{"compound": "Sc2Ti3C4", "space_group": "C2/m, No. 12", "method": "r2SCAN", "remark": "the magnetic order is undecided", "net moment per formula unit [μB]": 0.42}
{"compound": "V12FeAl3", "space_group": "Pmmm", "method": "r2SCAN", "magnetic moment [μB/formula unit]": 2.25}
{"compound": "MnFe2Pd", "space_group": "P4mm, No. 99", "method": "r2SCAN", "remark": "the magnetic order is undecided", "total magnetic moment [μB per formula unit]": 0.00}
{"compound": "CsOsF6", "space_group": "R-3", "method": "r2SCAN", "total spin moment [μB/formula unit]": 0.00}